1. half-Heusler ErAuSn: r2SCAN shifted to the HSE06 gap α_direct at λ = 589 nm 49 per μm, theoretical maximum power conversion efficiency of a 0.5 μm thick solar cell from direct absorption 0.3 %
2. Ta4Pt3S16 (C2/m): r2SCAN+rVV10 Drude plasma frequency 0.93 eV, rms band velocity at the Fermi level 2.55 ×10⁵ m/s, figure of merit ρ_0λ 159 ×10⁻¹⁶ Ω m², minimum unscreened plasma frequency 0.29 eV, ω_p,max 1.43 eV, figure of merit ρλ along the optimal transport axis 73.8 ×10⁻¹⁶ Ω m²
3. CaNi2Zn2 (I4/mmm): r²SCAN formation energy -0.21 eV atom⁻¹
4. V2O5 (C2/m), electrons: r2SCAN with spin–orbit coupling maximum power factor divided by relaxation time at 300 K 8.9 ×10¹⁰ W/(m K² s), maximum power factor divided by relaxation time at 600 K 16 ×10¹⁰ W/(m K² s), maximum power factor divided by relaxation time at 900 K 19 ×10¹⁰ W/(m K² s)
5. MgMnV4O12 (C2): r2SCAN+U magnetic moment at the Mn site 4.13 μB
6. MgVI4 (R-3m): HSE06+D3(BJ) net magnetic moment μ 0.50 μ_B/atom
7. SrPbGeO4 (P2_12_12_1): r2SCAN+U ΔSCF, scaled to measurement est. first 4f-to-5d transition energy of Ce(III) in absorption 3.43 eV
8. V2Co3Al (P4/mmm): HSE net magnetic moment μ 0.71 μ_B/atom